DFT results

Bi4Pt2Rh [C2/m, no. 12] / r2SCAN meta-GGA / shortest distance between two atoms 2.770 Å
C3Ta2Y2 [C2/m, no. 12] / r2SCAN meta-GGA / shortest distance between two atoms 2.138 Å
Bi2Ca3Pd4 [C2/m, no. 12] / r2SCAN meta-GGA / shortest distance between two atoms 2.662 Å